{"compound": "SrAlSi", "space_group": "P-6m2", "method": "DFT (r2SCAN)", "phonon cutoff energy [meV]": 54}
{"compound": "Cm B4C(010) on P-3m1 Nd2O2S(01-11)", "method": "r2SCAN+rVV10 with HSE06 band edges", "remark": "4f levels left out", "ΔEv (film relative to the substrate) [eV]": 1.39, "ΔEc (film relative to the substrate) [eV]": 1.28}
{"compound": "YScCu₄", "space_group": "Immm, No. 71", "method": "DFT (r2SCAN)", "electric field gradient Vzz at Cu [×10²¹ V/m²]": 5.70, "EFG asymmetry parameter η at the Cu site": 0.21, "unsigned quadrupole coupling constant (QCC) of Cu [MHz]": 30.3, "highest Cu NQR frequency [MHz]": 15.3}
{"compound": "Sr₃Pd₇Au₂", "space_group": "R3̄m, No. 166", "method": "DFT (r2SCAN)", "incompressibility [GPa]": 101}
{"compound": "Ca5PtGe2", "space_group": "I4/mcm", "method": "DFT (r2SCAN)", "Bader volume averaged over Ca sites [Å3]": 16.4, "Bader volume averaged over Pt sites [Å3]": 54.3, "Bader volume averaged over Ge sites [Å3]": 37.7}
{"compound": "Ba3PtAu", "space_group": "Cmmm", "method": "DFT (r2SCAN)", "imaginary part of the interband dielectric function at 0.5 eV": 50, "imaginary part of the interband dielectric function at 0.75 eV": 31, "imaginary part of the interband dielectric function at 1 eV": 24, "imaginary part of the interband dielectric function at 1.25 eV": 21, "imaginary part of the interband dielectric function at 1.5 eV": 14, "imaginary part of the interband dielectric function at 2 eV": 6.7}
{"compound": "Sc₃TiRh₂", "space_group": "P4mm, No. 99", "method": "MS-B86bl", "average volume per atom [Å³/atom]": 19}
{"compound": "K₂AgRhCl₆", "space_group": "P3̄m1, No. 164", "method": "r2SCAN+rVV10", "formation energy relative to the convex hull [meV atom⁻¹]": 29, "E_coh [eV/atom]": 3.29, "mass per unit volume [g/cm3]": 3.17}
{"compound": "BaSrAgSb", "space_group": "F-43m", "method": "r2SCAN+rVV10", "threshold energy for strong absorption (10 per micrometer) [eV]": 0.740, "589 nm reflectivity [%]": 30.31, "refractive index n (λ = 589 nm)": 2.903, "extinction coefficient at 589 nm": 1.195, "refractive index n (λ = 193 nm)": 0.894, "extinction coefficient at 193 nm": 1.505}
{"compound": "BaHf₂As₂", "space_group": "I4/mmm, No. 139", "method": "PET-MAD-S 1.6 (machine-learned potential)", "average volume per atom [Å³/atom]": 26}
{"compound": "Cs₃RbOCl₂", "space_group": "Immm, No. 71", "method": "r2SCAN+rVV10 shifted to the HSE06 gap", "refractive index for 589 nm light polarised parallel to the a-axis": 1.62, "index of refraction for b-polarized light (589 nm)": 1.63, "nc(589 nm)": 1.73}
{"compound": "diamond cubic Si", "space_group": "Fd-3m", "system": "Ge on Si's site next to interstitial Cr", "method": "hybrid DFT (HSE06)", "binding energy Eb (> 0 is attractive) for Ge_Si× + Crᵢ• ⇌ (Ge_Si–Crᵢ)• [eV]": -0.01}
{"compound": "Sr₂MgBr₆", "space_group": "P2₁/c, No. 14", "method": "r2SCAN+rVV10", "unsigned quadrupole coupling constant (QCC) of Mg [MHz]": 2.87, "highest Mg NQR frequency [MHz]": 0.770}
{"compound": "AgCdF₃", "space_group": "R3c, No. 161", "method": "DFT (r2SCAN)", "rigidity modulus [GPa]": 13, "Young's modulus of elasticity [GPa]": 37}
{"compound": "CaAgTeF", "space_group": "P4/nmm, No. 129", "method": "DFT (r2SCAN)", "rigidity modulus [GPa]": 26.2, "Young's modulus of elasticity [GPa]": 68.4, "Poisson ratio": 0.30, "mass per unit volume [g/cm3]": 5.87, "K [GPa]": 58.1, "elastic anisotropy (universal index)": 0.13}
{"compound": "B2 ScRh", "space_group": "Pm-3m", "system": "(111) surface, ending in Sc over Rh", "method": "DFT (r2SCAN)", "work function Φ [eV]": 2.9}
{"compound": "Ca₃Al₂Ge₂", "space_group": "Immm, No. 71", "system": "hole transport", "method": "HSE06 + spin-orbit coupling", "thermoelectric power (TEP) at 300 K with doping of 1e+20 per cubic centimetre [μV K⁻¹]": -1, "thermoelectric power (TEP) at 300 K with doping of 1e+21 per cubic centimetre [μV K⁻¹]": -4}
{"compound": "Ca₃Ti₂O₇", "space_group": "Imm2, No. 44", "method": "DFT (r2SCAN)", "E_f [eV/atom]": -3.4, "experimental value": "Ca3Ti2O7 (Cmc21): formation enthalpy = -3950.5 kJ/mol, or -3.412 eV/atom (298 K)"}
{"compound": "SrMg2N2", "space_group": "P-3m1", "system": "Li on Sr's site", "method": "DD-RSH-CAM", "remark": "further charges may be stable", "ε(0/−) − Ev [eV]": 0.69, "Ec − ε(0/−) [eV]": 2.64}
{"compound": "Ag₂CdSiSe₄", "space_group": "I4̄2m, No. 121", "method": "MS0", "E_f [eV/atom]": -0.3}
{"compound": "Cs₂SrMg₂S₄", "space_group": "C2/m, No. 12", "method": "DFT (PBEsol)", "average volume per atom [Å³/atom]": 29}
{"compound": "Mg₂Zr₃O₈", "space_group": "C2/m, No. 12", "method": "DFT (PBEsol)", "remark": "doubtful", "hole effective mass mh* harmonically averaged over directions [m_0]": 1.813}
{"compound": "CdC2H3PO3·H2O", "space_group": "Pmn21", "method": "r2SCAN+rVV10", "ratio of bulk modulus to shear modulus": 1.65, "longitudinal sound velocity [km s⁻¹]": 3.49, "transverse sound velocity [km s⁻¹]": 2.02, "mean sound velocity vm [km s⁻¹]": 2.24, "ΘD [K]": 310, "κL,min [W m⁻¹ K⁻¹]": 0.90}
{"compound": "EuNi6S8", "space_group": "R-3", "method": "DFT (r2SCAN)", "remark": "metallic, and in good metals electrons carry most of the heat", "ratio of bulk modulus to shear modulus": 2.27, "longitudinal sound velocity [km s⁻¹]": 4.46, "transverse sound velocity [km s⁻¹]": 2.35, "mean sound velocity vm [km s⁻¹]": 2.63, "ΘD [K]": 307, "κL,min [W m⁻¹ K⁻¹]": 0.79}
{"compound": "Y₆ScIn₅", "space_group": "Immm, No. 71", "method": "DFT (r2SCAN)", "density of electronic states at εF [per eV per atom]": 0.61}
{"compound": "Nb14WAl", "space_group": "P4/mmm", "method": "DFT (r2SCAN)", "unscreened intraband plasma energy [eV]": 5.62, "lowest-energy plasmon [eV]": 21.22, "LSPR quality factor −ε′/ε″ (λ = 633 nm)": 0.54, "solar energy absorption of an opaque layer [%]": 31, "daylight transmittance of a 10 nm film [%]": 23, "bandwidth of hyperbolic dispersion [eV]": 0.00}
{"compound": "Zn₇Al", "space_group": "P6̄m2, No. 187", "method": "DFT (r2SCAN)", "electric field gradient Vzz at Al [×10²¹ V/m²]": 2.55, "EFG asymmetry parameter η at the Al site": 0.00, "unsigned quadrupole coupling constant (QCC) of Al [MHz]": 9.05, "highest Al NQR frequency [MHz]": 2.71}
{"compound": "PbCd₃S₄", "space_group": "Cc, No. 9", "method": "DFT (PBEsol)", "hole effective mass mh* harmonically averaged over directions [m_0]": 0.890, "relative energy E_rel (reference: Pm ordering) [meV atom⁻¹]": -10.70}
{"compound": "bodieite (Bi₂(SO₄)(TeO₃)₂)", "system": "(100)-oriented surface, outermost layer O, subsurface O and Bi, from the bulk band edges", "method": "DFT (r2SCAN)", "E_vac − E_VBM [eV]": 7.1}
{"compound": "NiP", "space_group": "Cmc21", "system": "(100) surface, ending in Ni over P", "method": "DFT (r2SCAN)", "work function Φ [eV]": 5.2}
{"compound": "Cu13MoSi3S16", "space_group": "P-43n", "method": "DFT (r2SCAN)", "Bader volume averaged over Cu sites [Å3]": 13.2, "Bader volume averaged over Mo sites [Å3]": 13.4, "Bader volume averaged over Si sites [Å3]": 6.1, "Bader volume averaged over S sites [Å3]": 23.1}
{"compound": "Sr₂AmOsO₆", "space_group": "P2₁/c, No. 14", "method": "DFT (r2SCAN)", "magnetisation μ0M [T]": 0.25, "spin polarisation at the Fermi level [%]": 100}